Calculated properties

We ran r²SCAN on CsSbF6 (space group R-3, No. 148) and found that its electron–LO-phonon coupling constant αe is 6.47, its hole polaron coupling constant (Froehlich alpha) is 31.0 and its average LO phonon energy is 25 meV.